formula & space group & system & functional & remark & result \\
\hline
MnGeCl$_{4}$ & C2/m & - & HSE06 hybrid DFT & - & sizes of the largest moments within atomic spheres (Mn) 4.51 μB \\
P42/n Zr3Si(100) on I4/mmm Sr2ZnN2(001) & - & - & r2SCAN+rVV10 & this method failed a lab check: work of separation & work of separation 2.16 J/m² \\
LiTlY$_{2}$Cl$_{8}$ & P2/m & - & r2SCAN+rVV10 & - & mean Bader charge (Li) 0.93 e; mean Bader charge (Tl) 0.75 e; mean Bader charge (Y) 2.19 e; mean Bader charge (Cl) -0.76 e \\
NaNbS$_{2}$ & P6$_{3}$/mmc & - & r2SCAN meta-GGA & - & energy above hull 0.0 meV/atom; cohesive energy 4.79 eV/atom; density 4.18 g/cm³ \\
Ge13C & I-4m2 & -1% biaxial strain in the (001) plane & r2SCAN meta-GGA & - & strain normal to the (001) plane 0.713 % \\
LaTiAs$_{2}$ & R$\bar{3}$m & - & r2SCAN meta-GGA & - & nearest neighbours (Ti–As) 2.67 Å; nearest neighbours (La–As) 3.01 Å \\
Ta3V2Ge3 & P63/mcm & - & r2SCAN meta-GGA & - & field gradient Vzz (Ta) 2.37 ×10²¹ V/m²; field gradient's asymmetry (Ta) 0.06; quadrupole coupling size (Ta) 181 MHz; highest NQR line (Ta) 38.9 MHz; field gradient Vzz (V) -3.96 ×10²¹ V/m²; field gradient's asymmetry (V) 0.00 \\
Ni$_{7}$AgCuSn$_{3}$ & Imm2 & - & MACE-MPA-0 (machine-learned potential) & - & formation energy -0.1 eV/atom \\
ordered Hf$_{0.5}$Zr$_{0.5}$Tc(310) & Fm$\bar{3}$m & - & r2SCAN+rVV10 & - & surface energy 3.0 J/m2 \\
C13H9AgN4O3 & Cc & - & r2SCAN+rVV10 & - & shear modulus 7.6 GPa; Young's modulus 20.1 GPa; Poisson ratio 0.31; density 2.14 g/cm³; hydrostatic bulk modulus 16.4 GPa; universal anisotropy index 4.5 \\
NpSe$_{2}$Br$_{2}$ & C2/m & - & r2SCAN+rVV10 & - & hole mass (at 3° from [101]) 3.5 m_e; hole mass (along b) 9.7 m_e; hole mass (at 4° from [10−1]) 10 m_e \\
Rb$_{2}$Pb(OH)$_{6}$ & R$\bar{3}$ & - & r2SCAN shifted to the HSE06 gap & - & onset of direct absorption at 1 per μm 4.11 eV; computed onset above band gap 0.33 eV; onset of direct absorption at 10 per μm 4.93 eV; direct absorption at 589 nm 0.00 per μm; efficiency of an ideal solar cell 0.5 μm thick by direct absorption 0.0 % \\
Ba$_{2}$ZnO$_{3}$ & Immm & uniaxial strain ∥ [100]: +2% & PBEsol+D3(BJ) & - & hole mass (harmonic mean over directions) 1.405 m_e; energy relative to the unstrained cell 2.132 meV/atom; uniaxial stress, positive in tension 2.006 GPa \\
MnCo2Al4 & R-3m & (01-12) surface, ending in half a plane of Mn over Al & r2SCAN meta-GGA & - & work function 4.2 eV \\
C5H8N4O3 & P21 & - & r2SCAN+rVV10 & - & shear modulus 6.1 GPa; Young's modulus 16.2 GPa; Poisson ratio 0.33; density 1.61 g/cm³; hydrostatic bulk modulus 14.6 GPa; universal anisotropy index 2.5 \\
Pu$_{3}$PtIn$_{3}$Ge$_{2}$ & P$\bar{6}$2m & - & r2SCAN meta-GGA & - & quadrupole coupling size (Ge) 65.7 MHz; highest NQR line (Ge) 11.0 MHz \\
BaAu$_{4}$Al$_{8}$Ge & P4mm & - & r2SCAN meta-GGA & - & mean Bader charge (Ba) 1.23 e; mean Bader charge (Au) -3.38 e; mean Bader charge (Al) 1.77 e; mean Bader charge (Ge) -1.87 e \\
NbRuIrMo & Pmmm & - & r2SCAN meta-GGA & - & formation energy -0.2 eV/atom \\
C$_{6}$H$_{2}$F$_{4}$O$_{2}$ & P2$_{1}$/c & - & rVV10 & without LO-TO splitting & highest zone-center phonon frequency 3276 cm-1 \\
K3SbS4 & Cmc21 & - & DFT-LDA & the highest polar mode's & TO phonon at Γ 368 cm⁻¹ \\
Fr$_{2}$MoOBr$_{5}$ & I4mm & - & HSE06 hybrid DFT & - & lowest optical phonon at the zone centre (negative if imaginary) 13.80 cm⁻¹ \\
Al$_{2}$PI$_{2}$Br & I$\bar{4}$ & tellurium incorporated on the iodine sublattice ($\mathrm{Te_{I}}$) & r2SCAN, against HSE06's band edges & - & defect's donor level, below the conduction-band bottom 2.70 eV; defect's acceptor level, above the valence-band top 1.03 eV; defect's deepest level, from the nearer band edge 1.03 eV; peak of the defect's emission 1.54 eV; defect's classical barrier to capture 1.59 eV \\
Pm$\bar{3}$m LaPb$_{3}$(111)/F$\bar{4}$3m BAs(111)B Schottky contact & - & - & r2SCAN+rVV10 with HSE06 band edges & this method failed a lab check: a barrier's change between two metals on one substrate & electron barrier 1.53 eV; hole barrier 0.220 eV \\
SrCa$_{2}$Ge$_{6}$ & P6/mmm & - & r2SCAN meta-GGA & - & unscreened plasma energy of free electrons 5.42 eV; least unscreened plasma energy over polarisations 3.78 eV; lowest plasmon 13.49 eV; plasmonic quality −ε1/ε2 at 633 nm 0.16; sunlight absorbed by an opaque piece 39 % \\
In4AsP3 & Amm2 & - & r2SCAN+rVV10 & - & rms displacement along one axis at 298 K (In) 0.104 Å; rms displacement along one axis at 298 K (As) 0.099 Å; rms displacement along one axis at 298 K (P) 0.096 Å \\
Sr$_{2}$BiNbO$_{6}$ & P4mm & - & r2SCAN meta-GGA & - & energy above hull 120 meV/atom; cohesive energy 5.55 eV/atom; density 5.84 g/cm³; formation energy with spin-orbit coupling -2.564 eV/atom \\
crystalline Mo$_{3}$AlN$_{4}$ on a ZrO$_{2}$ substrate, interfacial oxygen 7 nm⁻² & - & - & r2SCAN meta-GGA & a learned potential made the glass; this method failed its lab check & effective work function 4.950 eV \\
CsNaNpTe$_{3}$ & P2$_{1}$/m & - & r2SCAN+rVV10 & - & field gradient Vzz (Cs) -2.83 ×10²¹ V/m²; field gradient's asymmetry (Cs) 0.51; quadrupole coupling size (Cs) 0.234 MHz; highest NQR line (Cs) 0.049 MHz; field gradient Vzz (Na) 0.14 ×10²¹ V/m²; field gradient's asymmetry (Na) 0.76 \\
InP/In$_{0.5}$Al$_{0.5}$As$_{0.8125}$P$_{0.1875}$ heterojunction, (110) orientation, at the in-plane lattice constant of InP & - & - & HSE06 + spin-orbit coupling & - & electron barrier from the first layer into the second 0.263 eV; hole barrier from the first layer into the second -0.142 eV; computed first layer's gap 1.384 eV; computed second layer's gap 1.505 eV \\
RbLiCoI$_{4}$ & P2$_{1}$/m & - & r2SCAN+U+rVV10 & - & volume 37 Å³/atom \\
ZnSiN$_{2}$ & R3m & - & PBEsol on HSE06 bands + spin-orbit coupling & - & electron mobility at 300 K (mean over directions) 790.4 cm²/(V s); electron mobility at 300 K (in the basal plane) 930.8 cm²/(V s); electron mobility at 300 K (along c) 509.7 cm²/(V s); hole mobility at 300 K (mean over directions) 49.57 cm²/(V s); hole mobility at 300 K (in the basal plane) 68.76 cm²/(V s); hole mobility at 300 K (along c) 11.19 cm²/(V s) \\
SiTe$_{4}$O$_{4}$F$_{20}$(231) & I$\bar{4}$ & - & r2SCAN+rVV10 & - & surface energy 0.1 J/m2 \\